First-principles data

Sr3ThS7 (space group Imm2) / r2SCAN+rVV10 / calculated least direct gap with spin-orbit coupling 1.77 eV